First-principles data

According to HSE06+D3, AlScSb2O6 (space group R3, #146) has a formation energy of -2.3 eV per atom.